Calculated properties

| Crystal | Space group | Functional | Result |
|---|---|---|---|
| CoRh2 | P42/mnm | r²SCAN | cell volume (Z = 10) 398.4 Å³; volume per atom 13.28 Å³ |
| tetragonal Ba₂CrSi₂O₈ | P4bm, #100 | MACE-MPA-0 (machine-learned potential) | unit-cell volume (26 atoms) 391.2 Å³ |
| BaLaNiNbO6 | P1 | r2SCAN+U | unit-cell volume 130.3 Å³; number of atoms in the cell 10; volume per atom 13.03 Å³ |
| CuNb3O8 | P21/c | optB86b-vdW | unit cell volume (Z = 4) 557.3 Å³; volume per atom 11.61 Å³ |
| B1 gallium arsenide | - | LDA | volume of the unit cell (Z = 4) 149.2 Å³ |
| Ge3N4 | P31c | r²SCAN | volume of the unit cell (28 atoms) 347.2 Å³ |
| wurtz-stannite Li₂CdSnS₄ | - | r²SCAN | unit cell volume 365.4 Å³; number of atoms in the cell 16; volume per atom 22.84 Å³ |
| tetragonal AuIn | P4/mmm, #123 | PBEsol | unit cell volume (Z = 1) 40.09 Å³ |
| BaV3S6Cl2 | P321 | r2SCAN+rVV10 | conventional cell volume 250.3 Å³; number of formula units Z 1 |
| orthorhombic Sr₂YH₇ | Immm, #71 | r2SCAN+rVV10 | unit-cell volume (Z = 2) 256.6 Å³ |
| In | R-3m | HSE06 | cell volume V (hexagonal axes, 9 atoms) 241.9 Å³; volume per atom 26.88 Å³ |
| monoclinic ZnNiF₄ | P2₁/c, #14 | r²SCAN | unit-cell volume (Z = 2) 123.5 Å³ |
| Hf2CrSi6 | C222 | MACE-MPA-0 (machine-learned potential) | unit cell volume 268.8 Å³; number of atoms in the cell 18; volume per atom 14.93 Å³ |
| CoNiP6 | C2/m | r²SCAN | unit cell volume (Z = 4) 464.0 Å³ |
| monoclinic Sr₂LaSi | C2/c, #15 | r²SCAN | unit cell volume (128 atoms) 5112 Å³ |
| trigonal Sr₃MgFe₂O₉ | P3̄m1, #164 | MACE-MPA-0 (machine-learned potential) | unit-cell volume 181.7 Å³; number of atoms in the cell 15 |
| cubic Hg₂Ni₂OF₆ | Fd3̄m, #227 | r²SCAN | conventional cell volume (88 atoms) 1107 Å³ |
| trigonal GePbCSn | P3m1, #156 | SevenNet-l3i5 (machine-learned potential) | unit cell volume 91.21 Å³; number of formula units Z 1; volume per atom 22.80 Å³ |
| trigonal Cd₂ZnF₆ | P3̄m1, #164 | LDA | cell volume 104.8 Å³; number of atoms in the cell 9 |
| monoclinic GaAl₂NAs₂ | Cm, #8 | PBEsol | cell volume V 224.3 Å³; number of atoms in the cell 12 |
| rhombohedral TaNbC₂ | R3̄m, #166 | LDA | cell volume V (hexagonal axes) 129.0 Å³; number of formula units Z 3 |
| monoclinic ordered Sc₀.₅In₀.₅N | Cm, #8 | PET-MAD-S 1.6+D3(BJ) (machine-learned potential) | unit-cell volume 283.0 Å³; number of atoms in the cell 24 |
| tetragonal Sr₂TiNbO₆ | P4/mmm, #123 | WC | cell volume V (Z = 1) 125.1 Å³; volume per atom 12.51 Å³ |
| tetragonal Ca₂Cu₅Al₂ | P4/mmm, #123 | optPBE-vdW | unit-cell volume 161.2 Å³; number of atoms in the cell 9 |
| tetragonal Ca₂Ru₄ZnGe₃ | I4/mmm, #139 | r²SCAN | conventional cell volume 716.8 Å³; number of atoms in the cell 40 |
| Th2PON | Amm2 | r²SCAN | unit-cell volume 202.5 Å³; number of formula units Z 2 |
| tetragonal RbAgSe | I4/mmm, #139 | PBE | cell volume 1019 Å³; number of atoms in the cell 24 |
| orthorhombic InTlAl₃Sb₅ | Imm2, #44 | PBEsol | unit-cell volume (Z = 2) 631.1 Å³ |
| CuAl2AsTe2 | I-4m2 | PBEsol | cell volume V 306.5 Å³; number of atoms in the cell 12 |
| LiAgGeO2 | P21/c | r²SCAN | cell volume V 800.4 Å³; number of formula units Z 12; volume per atom 13.34 Å³ |
| ilmenite-type LiAsO3 | R-3 | CHGNet 0.3.0 (machine-learned potential) | cell volume V (hexagonal axes, 30 atoms) 302.8 Å³ |
| hexagonal manganese selenide | P6₃mc, #186 | PBE | unit cell volume 98.20 Å³; number of formula units Z 2 |